Calculated properties

Crystal; Space group; Method; n-type doping limit below the CBM [eV]
LiTaO2; P63/mmc; r2SCAN with HSE06 band edges; 1.34